When C6H12PN3S (R3m) is calculated with r2SCAN+rVV10, the conduction-band effective mass parallel to the ab plane is 1.2 m0 and the electron effective mass along the c axis is 0.80 m0.
We ran r2SCAN+rVV10 on UIn2TlCl8 (P2/m) and found that its m_e* (9° from [101]) is 3.3 m0, its m_e* (5° from [10−1]) is 6.0 m0 and its m_e*[010] is 35 m0.
When MnSrSi2O6 (C2/c) is calculated with r2SCAN+U, the m_e* (22° from [10−1]) is 0.41 m0, the m_e*[010] is 0.43 m0 and the m_e* (13° from [101]) is 0.44 m0.
When ZnCrSi4O10 (P4/ncc) is calculated with r2SCAN+U, the conduction-band effective mass parallel to the ab plane is 0.58 m0 and the electron effective mass along the c axis is 0.53 m0.